When Ca4Ga2Si5 [P2/m] is calculated with DFT-r2SCAN, the (ρλ)_max (worst transport axis) is 33.9 ×10⁻¹⁶ Ω m².